DFT results

Compound, Space group, Theory, Result
nickel boride NiB, Pnma, r²SCAN, unit cell volume 63.39 Å³; number of atoms in the cell 8; volume per atom 7.924 Å³
lanthanum aluminum oxide LaAlO3, I4/mcm, GGA-PBE, volume of the unit cell 223.0 Å³; number of atoms in the cell 20; volume per atom 11.15 Å³
yttrium tungsten oxide Y2WO6, Cmce, r²SCAN, conventional cell volume 467.0 Å³; number of atoms in the cell 36
Ti2GeO6, C222, rigid-ion Morse (force field), cell volume (Z = 2) 332.5 Å³
CaZnPH, P3m1, r²SCAN, volume of the conventional unit cell 63.28 Å³; number of formula units Z 1
Na2ThSb2, P-3m1, MS1, cell volume 157.7 Å³; number of formula units Z 1
BTaC2, R3m, GGA-PBE, cell volume V (hexagonal axes) 126.2 Å³; number of atoms in the cell 12
C3H11NO7P2Zn, P-1, r²SCAN+rVV10, conventional cell volume (50 atoms) 444.5 Å³